rhombohedral GaAl3BP5 (space group R3m, rhombohedral) / r2SCAN / theoretical minimum vertical band gap 1.294 eV
SrCdO2 (space group R-3m) / HSE06 / theoretical minimum vertical band gap 3.553 eV